r²SCAN gives the (100) surface of YRhGe2 (space group Immm) an electron work function of 4.28 eV.

r²SCAN predicts that the (101̄1) surface of CeCu₂Zn₃ (space group P6/mmm) (Zn-terminated, with Cu beneath) has an electron work function of 4.21 eV.